Simulation summary

r²SCAN gives LaCuAl4Ge2 (R-3m) a colour parameter L* of 77, a CIE a* of -1, a CIELAB b* of 1 and a CIELAB chroma C* of 2.
r²SCAN gives ScMnZn4 (F-43m) a Bader partial charge averaged over Sc sites of 1.50 e, a Bader partial charge averaged over Mn sites of 0.30 e and a Bader partial charge averaged over Zn sites of -0.45 e.
r²SCAN gives KAcO2 (R-3m) a bulk modulus of 62 GPa.
r²SCAN predicts that BaGaGe (P63/mmc) has a formation energy of -0.6 eV per atom.
r2SCAN+U gives Na3Mg2FeO6 (C2/m) a volume per atom of 10 Å3/atom.
r²SCAN predicts that HfZrGe2O8 (C2/m) has a polycrystalline shear wave velocity of 4.199 km/s and a Debye temperature derived from elastic moduli of 626.0 K.
SevenNet-0 (machine-learned potential) gives Mg2ZnHgSi4As8 (Pm) a polycrystalline shear wave velocity of 1.665 km/s and a Debye temperature derived from elastic moduli of 193.1 K.
r²SCAN predicts that BaPd2Si2 (C2/m) has an unscreened intraband plasma energy of 3.67 eV, an unscreened plasma energy (minimum over polarisation directions) of 3.47 eV, a lowest plasmon energy of 11.72 eV, a localized surface plasmon resonance quality factor −ε1/ε2 at 633 nm of 0.05, a solar-weighted absorptance of an optically thick sample of 53 % and a T_lum (film thickness 10 nm) of 35 %.